First-principles data

| formula | symmetry | functional | remark | net magnetic moment [μB/formula unit] |
|---|---|---|---|---|
| Zn2SnS4 | #82 | DFT-r2SCAN | - | 0.00 |
| Fe5In | #164 | optB88-vdW | another spin order may be lower | 11.49 |
| NpO2F2 | #166 | HISS | other calculations of this phase find no net moment | 1.0 |
| Y12Co6Ag | #204 | DFT-r2SCAN | - | 0.73 |
| MgIrZn | #74 | DFT-r2SCAN | the magnetic order is undecided | 0.00 |
| YRu3GaBi | #187 | DFT-PBEsol | doubtful; another spin order may be lower | 0.69 |
| RbOs2O6 beta-pyrochlore | - | revTPSS | - | 0.00 |
| FePd8Cu2 | #12 | HISS | - | 5.57 |
| MgSb2O6 | P-31m | DFT-HSE06 | - | 0.00 |
| Bi4As2S3 | P-3m1 | HSE06+D3 | - | 0.00 |
| WCo5Pd2 | #69 | DFT (LDA) | another spin order may be lower | 4.51 |
| CrS3 | Im-3 | DFT-PBE | - | 0.00 |
| CoFeCrO4 | P41 | r²SCAN+U | - | 1.00 |
| Gd5O4(TeO3)2Br3 | #12 | DFT-r2SCAN | - | 0.00 |
| Ca2SnS4 | #62 | DFT-r2SCAN | - | 0.00 |
| LaPtP | #187 | DFT-PBEsol | - | 0.00 |